Mg3Mn2Co2H12 (Pm) was studied in r2SCAN, where its unit cell volume (19 atoms) equals 151.6 Å³.
Be2Cd2SeTe3 (Fmm2) was studied in PBEsol, where its unit cell volume equals 838.8 Å³ and its number of formula units Z equals 4.
Within r2SCAN, Ba2MgTeO6 (Fm-3m) is found to have a unit cell volume (Z = 4) of 538.8 Å³.
Within vdW-DF3-opt1, MgMoN2 (P63/mmc) is found to have a unit cell volume (8 atoms) of 76.96 Å³.
VTaNbC3 (P3m1) was studied in PET-OMat-S (machine-learned potential), where its unit cell volume (Z = 1) equals 63.54 Å³.
Within PBEsol, HgTe (I-4m2) is found to have a unit cell volume (Z = 2) of 138.3 Å³ and a volume per atom of 34.58 Å³.
HfZrO4 (R-3m) was studied in PBEsol, where its unit cell volume (hexagonal axes) equals 193.2 Å³ and its number of atoms in the cell equals 18.
Zr5MnZn4 (P4/mmm) was studied in r2SCAN, where its unit cell volume (Z = 1) equals 184.6 Å³.
Within MACE-MPA-0 (machine-learned potential), GeSc2Se2Te2 (Imm2) is found to have a unit cell volume of 375.4 Å³ and a number of formula units Z of 2.
Within HSE06, Cd4Hg3S6Se (R3m) is found to have a unit cell volume (hexagonal axes) of 1102 Å³, a number of formula units Z of 3 and a volume per atom of 26.24 Å³.
Within r2SCAN, V4Al2CN (P-3m1) is found to have a unit cell volume (8 atoms) of 93.84 Å³.
CaGa2Al2 (P4/nmm) was studied in BEEF-vdW, where its unit cell volume equals 207.8 Å³ and its number of atoms in the cell equals 10.
Within SevenNet-l3i5 (machine-learned potential), Pb2YTaS6 (C2/m) is found to have a unit cell volume of 494.9 Å³ and a number of formula units Z of 2.
Within r2SCAN, MgHgTe2 (Pmn21) is found to have a unit cell volume of 276.9 Å³ and a number of formula units Z of 2.
Within LDA, InAlGaAs2Sb (Cm) is found to have a unit cell volume of 623.1 Å³ and a number of formula units Z of 4.
Ba2Sc2O5 (Pbam) was studied in rigid-ion Morse (force field), where its unit cell volume (18 atoms) equals 284.0 Å³ and its volume per atom equals 15.78 Å³.